Compound, Symmetry, Functional, Remark, Result
Co3SiGe2, P-3m1, DFT (PBEsol), -, unit-cell volume 68.83 Å³; number of atoms in the cell 6; volume per atom 11.47 Å³
Al6Ge5, R-3c, r2SCAN meta-GGA, -, unit cell volume (hexagonal axes) 1323 Å³; number of formula units Z 6; volume per atom 20.05 Å³
K2 Na2 Po1 Se1, P4/nmm, PET-MAD-S 1.6+D3(BJ) (machine-learned potential), -, cell volume 378.7 Å³; number of formula units Z 2; volume per atom 31.56 Å³
rutile ZnF2, -, HSE06 hybrid DFT, -, conventional cell volume (6 atoms) 70.86 Å³
Pt2 S5, Pmmm, r2SCAN+rVV10, -, unit-cell volume 136.2 Å³; number of formula units Z 1
Ga3AlNP3, Cm, DFT (PBEsol), -, unit-cell volume 287.4 Å³; number of formula units Z 2
Co4 Nb5 W1, P4/mmm, PET-OMat-S (machine-learned potential), doubtful: it relaxed to a cell whose proportions differ from the given one's by over 8%, unit cell volume 152.9 Å³; number of formula units Z 1
F6 Hg1 In1 Mo1, P312, PET-OMat-S (machine-learned potential), -, volume of the unit cell (9 atoms) 213.1 Å³
Cd4 S2 Se3 Zn1, C2, HSE06 hybrid DFT, -, volume of the unit cell 525.7 Å³; number of formula units Z 2
CaHfN2, R-3m, PET-MAD-S 1.6 (machine-learned potential), -, "cell volume (hexagonal axes, Z = 3) 154.7 Å³; volume per atom 12.90 Å³"
Al1 Ca2 W1, Imma, r2SCAN meta-GGA, -, volume of the unit cell 2338 Å³; number of formula units Z 20
Cs1 La1 Te2, R-3m, r2SCAN+rVV10, -, "volume of the unit cell (hexagonal axes, 12 atoms) 514.3 Å³"
RbBaLuF6, P-6, DFT (PBEsol), -, cell volume (9 atoms) 135.0 Å³
Zn2SeTe, P3m1, Stillinger-Weber (force field), -, cell volume (4 atoms) 102.6 Å³; volume per atom 25.64 Å³
SnSi3O8, Immm, MACE-MPA-0+D3(BJ) (machine-learned potential), -, unit cell volume (24 atoms) 217.3 Å³
H2 I3 Rb3, P-1, r2SCAN+rVV10, -, conventional cell volume (Z = 1) 286.5 Å³
C15 Laves phase BaPd2, Fd-3m, rev-vdW-DF2, -, unit cell volume (Z = 8) 527.2 Å³; volume per atom 21.97 Å³
Cr1 Fe1 Pt2, I-4m2, r2SCAN meta-GGA, -, unit cell volume (8 atoms) 113.9 Å³
Hf1 Li2 O6 Te1, R3, r2SCAN meta-GGA, -, cell volume V (hexagonal axes) 315.3 Å³; number of formula units Z 3; volume per atom 10.51 Å³
Cl1 Mn1, R-3m, r2SCAN+U+rVV10, -, volume of the unit cell (hexagonal axes) 259.4 Å³; number of formula units Z 6; volume per atom 21.62 Å³
Fe1 O6 Sb3, P21/c, r2SCAN+U+rVV10, -, unit cell volume (40 atoms) 585.6 Å³
Al1 In3 N4, Pm, GFN1-xTB (tight binding), -, unit-cell volume 128.4 Å³; number of formula units Z 1; volume per atom 16.05 Å³
Hf2 O9 Pb3 Zr1, P4/mmm, DFT (PBEsol), -, unit-cell volume 210.8 Å³; number of atoms in the cell 15
Hf2 Se3 Te3 W1, P3m1, rev-vdW-DF2, -, cell volume 229.8 Å³; number of formula units Z 1; volume per atom 25.53 Å³